Simulation summary

r2SCAN meta-GGA gives Y5PdAu4 (P4/mmm) an energy above hull of 45 meV/atom, a cohesive energy of 4.75 eV/atom, a states at Fermi level of 0.55 per eV per atom, an unenhanced Sommerfeld coefficient of 13.0 mJ/(mol K²), a density of 9.78 g/cm³ and a formation energy with spin-orbit coupling of -0.929 eV/atom.

r2SCAN meta-GGA gives Ti6IrSn (Amm2, orthorhombic) an energy above hull of 87 meV/atom, a cohesive energy of 5.20 eV/atom, a states at Fermi level of 0.84 per eV per atom, an unenhanced Sommerfeld coefficient of 15.76 mJ/(mol K²), a density of 7.27 g/cm³ and a formation energy with spin-orbit coupling of -0.395 eV/atom.

r2SCAN meta-GGA predicts that Ta3Mo4 (R-3m, rhombohedral) has an energy above hull of 0.0 meV/atom, a cohesive energy of 6.83 eV/atom, a states at Fermi level of 0.44 per eV per atom, an unenhanced Sommerfeld coefficient of 7.21 mJ/(mol K²), a density of 13.32 g/cm³ and a formation energy with spin-orbit coupling of -0.207 eV/atom.

r2SCAN meta-GGA gives Ba5Mg (Cmmm) an energy above hull of 42 meV/atom, a cohesive energy of 1.96 eV/atom, a states at Fermi level of 0.84 per eV per atom, an unenhanced Sommerfeld coefficient of 11.94 mJ/(mol K²) and a density of 3.50 g/cm³.

r2SCAN meta-GGA gives LaRh (Cmcm, orthorhombic) an energy above hull of 43 meV/atom, a cohesive energy of 5.45 eV/atom, a states at Fermi level of 0.34 per eV per atom, an unenhanced Sommerfeld coefficient of 1.62 mJ/(mol K²) and a density of 8.50 g/cm³.

r2SCAN meta-GGA predicts that La2Pd5Au12 (R-3m, rhombohedral) has an energy above hull of 30 meV/atom, a cohesive energy of 4.08 eV/atom, a states at Fermi level of 0.34 per eV per atom, an unenhanced Sommerfeld coefficient of 15.0 mJ/(mol K²), a density of 14.59 g/cm³ and a formation energy with spin-orbit coupling of -0.437 eV/atom.

r2SCAN meta-GGA predicts that LiSr2OsO6 (Fm-3m, cubic) has an energy above hull of 0.0 meV/atom, a cohesive energy of 5.27 eV/atom, a states at Fermi level of 0.34 per eV per atom, an unenhanced Sommerfeld coefficient of 8.0 mJ/(mol K²), a density of 6.49 g/cm³ and a formation energy with spin-orbit coupling of -2.242 eV/atom.

r²SCAN+U gives PaU4O10 (I4/m, tetragonal) an energy above hull of 7 meV/atom, a states at Fermi level of 0.27 per eV per atom, an unenhanced Sommerfeld coefficient of 9.6 mJ/(mol K²), a density of 10.84 g/cm³ and a states at Fermi level with spin-orbit coupling of 0.28 per eV per atom.

r2SCAN meta-GGA gives Ti11Ni4 (P42/mnm) an energy above hull of 5 meV/atom, a cohesive energy of 4.89 eV/atom, a states at Fermi level of 0.86 per eV per atom, an unenhanced Sommerfeld coefficient of 30.6 mJ/(mol K²) and a density of 5.69 g/cm³.

r2SCAN meta-GGA predicts that Al11S16 (P-4m2, tetragonal) has an energy above hull of 30 meV/atom, a cohesive energy of 4.41 eV/atom, a states at Fermi level of 0.11 per eV per atom, an unenhanced Sommerfeld coefficient of 7.0 mJ/(mol K²) and a density of 2.72 g/cm³.

r2SCAN meta-GGA predicts that TaFeNi (Imma, orthorhombic) has an energy above hull of 81 meV/atom, a cohesive energy of 5.88 eV/atom, a states at Fermi level of 1.17 per eV per atom, an unenhanced Sommerfeld coefficient of 8.31 mJ/(mol K²), a density of 12.57 g/cm³ and a formation energy with spin-orbit coupling of -0.125 eV/atom.

r2SCAN meta-GGA predicts that CaCd4 (Immm, orthorhombic) has an energy above hull of 20 meV/atom, a cohesive energy of 1.52 eV/atom, a states at Fermi level of 0.36 per eV per atom, an unenhanced Sommerfeld coefficient of 4.25 mJ/(mol K²) and a density of 6.74 g/cm³.

r2SCAN meta-GGA predicts that Tm2Co3Si5 (C2/c) has an energy above hull of 0.0 meV/atom, a states at Fermi level of 0.37 per eV per atom, an unenhanced Sommerfeld coefficient of 8.7 mJ/(mol K²), a density of 7.63 g/cm³ and a net moment without 4f moments of 0.63 μB per formula unit.

r2SCAN meta-GGA predicts that HfZrCoAs (P2_1/m, monoclinic) has an energy above hull of 71 meV/atom, a states at Fermi level of 0.57 per eV per atom, an unenhanced Sommerfeld coefficient of 5.40 mJ/(mol K²), a density of 9.63 g/cm³ and a formation energy with spin-orbit coupling of -0.803 eV/atom.

r2SCAN meta-GGA gives CaPtZnSi2 (I-4m2, tetragonal) an energy above hull of 14 meV/atom, a cohesive energy of 4.41 eV/atom, a states at Fermi level of 0.28 per eV per atom, an unenhanced Sommerfeld coefficient of 3.30 mJ/(mol K²), a density of 6.88 g/cm³ and a formation energy with spin-orbit coupling of -0.689 eV/atom.

r2SCAN meta-GGA gives Y8P3NSe3 (R-3m) an energy above hull of 103 meV/atom, a cohesive energy of 5.50 eV/atom, a states at Fermi level of 0.50 per eV per atom, an unenhanced Sommerfeld coefficient of 17.7 mJ/(mol K²) and a density of 4.93 g/cm³.

r²SCAN+rVV10 predicts that TiBiH (P4/nmm, tetragonal) has an energy above hull of 5 meV/atom, a cohesive energy of 3.65 eV/atom, a states at Fermi level of 0.45 per eV per atom, an unenhanced Sommerfeld coefficient of 3.18 mJ/(mol K²), a density of 8.48 g/cm³ and a formation energy with spin-orbit coupling of -0.370 eV/atom.

r2SCAN meta-GGA predicts that LaPtZnGe2 (I-4m2) has an energy above hull of 38 meV/atom, a cohesive energy of 4.58 eV/atom, a states at Fermi level of 0.24 per eV per atom, an unenhanced Sommerfeld coefficient of 2.80 mJ/(mol K²), a density of 9.37 g/cm³ and a formation energy with spin-orbit coupling of -0.798 eV/atom.

r2SCAN meta-GGA gives Pd4Pt4Zn (I4/mmm, tetragonal) an energy above hull of 23 meV/atom, a cohesive energy of 4.68 eV/atom, a states at Fermi level of 1.12 per eV per atom, an unenhanced Sommerfeld coefficient of 23.85 mJ/(mol K²), a density of 15.74 g/cm³ and a formation energy with spin-orbit coupling of -0.167 eV/atom.

r²SCAN+U predicts that Sr3LaTi4O12 (Amm2, orthorhombic) has an energy above hull of 0.0 meV/atom, a states at Fermi level of 0.15 per eV per atom, an unenhanced Sommerfeld coefficient of 7.0 mJ/(mol K²) and a density of 5.42 g/cm³.

r2SCAN meta-GGA gives Ba4Mg3Ga (P4/mmm) an energy above hull of 57 meV/atom, a cohesive energy of 2.14 eV/atom, a states at Fermi level of 0.78 per eV per atom, an unenhanced Sommerfeld coefficient of 14.64 mJ/(mol K²) and a density of 3.63 g/cm³.

r2SCAN meta-GGA gives Sr2PdPtIn4 (Amm2, orthorhombic) an energy above hull of 2 meV/atom, a cohesive energy of 3.62 eV/atom, a states at Fermi level of 0.41 per eV per atom, an unenhanced Sommerfeld coefficient of 7.84 mJ/(mol K²), a density of 7.89 g/cm³ and a formation energy with spin-orbit coupling of -0.739 eV/atom.

r2SCAN meta-GGA predicts that Sc5CS4 (I4/mmm, tetragonal) has an energy above hull of 76 meV/atom, a cohesive energy of 5.81 eV/atom, a states at Fermi level of 0.37 per eV per atom, an unenhanced Sommerfeld coefficient of 8.7 mJ/(mol K²) and a density of 3.59 g/cm³.

r2SCAN meta-GGA predicts that Y2PtGa (P4/mmm, tetragonal) has an energy above hull of 92 meV/atom, a cohesive energy of 5.16 eV/atom, a states at Fermi level of 0.42 per eV per atom, an unenhanced Sommerfeld coefficient of 4.00 mJ/(mol K²), a density of 8.35 g/cm³ and a formation energy with spin-orbit coupling of -0.950 eV/atom.

r2SCAN meta-GGA gives ZrTi4Ni2 (Cmmm) an energy above hull of 83 meV/atom, a cohesive energy of 4.99 eV/atom, a states at Fermi level of 1.11 per eV per atom, an unenhanced Sommerfeld coefficient of 18.27 mJ/(mol K²) and a density of 5.82 g/cm³.

r2SCAN meta-GGA gives AgTi6S12 (C2/m, monoclinic) an energy above hull of 0.0 meV/atom, a cohesive energy of 4.92 eV/atom, a states at Fermi level of 0.36 per eV per atom, an unenhanced Sommerfeld coefficient of 16.3 mJ/(mol K²) and a density of 3.36 g/cm³.

r2SCAN meta-GGA predicts that Pt6ZnAl (P4/mmm, tetragonal) has an energy above hull of 7 meV/atom, a cohesive energy of 5.44 eV/atom, a states at Fermi level of 0.74 per eV per atom, an unenhanced Sommerfeld coefficient of 13.84 mJ/(mol K²), a density of 17.78 g/cm³ and a formation energy with spin-orbit coupling of -0.517 eV/atom.

r2SCAN meta-GGA predicts that Pd9PtIn2 (P4/mmm, tetragonal) has an energy above hull of 21 meV/atom, a cohesive energy of 4.28 eV/atom, a states at Fermi level of 1.00 per eV per atom, an unenhanced Sommerfeld coefficient of 28.3 mJ/(mol K²), a density of 12.25 g/cm³ and a formation energy with spin-orbit coupling of -0.332 eV/atom.

r²SCAN+rVV10 gives CoTa2Se6 (P-1) an energy above hull of 58 meV/atom, a cohesive energy of 4.91 eV/atom, a states at Fermi level of 0.18 per eV per atom, an unenhanced Sommerfeld coefficient of 3.78 mJ/(mol K²), a density of 7.52 g/cm³ and a formation energy with spin-orbit coupling of -0.699 eV/atom.

r2SCAN meta-GGA predicts that TiPd2Zn (Fm-3m, cubic) has an energy above hull of 35 meV/atom, a cohesive energy of 4.19 eV/atom, a states at Fermi level of 0.66 per eV per atom, an unenhanced Sommerfeld coefficient of 6.24 mJ/(mol K²) and a density of 9.20 g/cm³.

r2SCAN meta-GGA predicts that LaYSi3 (Cmcm, orthorhombic) has an energy above hull of 15 meV/atom, a cohesive energy of 5.19 eV/atom, a states at Fermi level of 0.39 per eV per atom, an unenhanced Sommerfeld coefficient of 4.60 mJ/(mol K²) and a density of 4.80 g/cm³.

r2SCAN meta-GGA gives Sc3Ir (Immm) an energy above hull of 94 meV/atom, a cohesive energy of 5.41 eV/atom, a states at Fermi level of 0.84 per eV per atom, an unenhanced Sommerfeld coefficient of 7.96 mJ/(mol K²), a density of 6.68 g/cm³ and a formation energy with spin-orbit coupling of -0.598 eV/atom.